Crystal	Symmetry	Theory	Result
Ni8In2Bi	P4/mmm, No. 123	r²SCAN	per-atom electron population of the occupied Ni(3d) states 8.9; barycentre of the filled part of the Ni 3d band referenced to the Fermi energy -1.69 eV; per-atom electron population of the occupied In(5s) states 1.3; barycentre of the filled part of the In 5s band referenced to the Fermi energy -6.83 eV; per-atom electron population of the occupied In(5p) states 2.5; barycentre of the filled part of the In 5p band referenced to the Fermi energy -4.02 eV
Sr2MgPd4Ga3	P-4m2, No. 115	r²SCAN	real part of the dielectric constant at a wavelength of 633 nm -12; absorptive part ε_2 of the complex permittivity for 633 nm light 10